First-principles data

At the r²SCAN+D3(BJ) level, La2Sc4Sb2S (Cm) shows a unit-cell volume (18 atoms) of 464.3 Å³.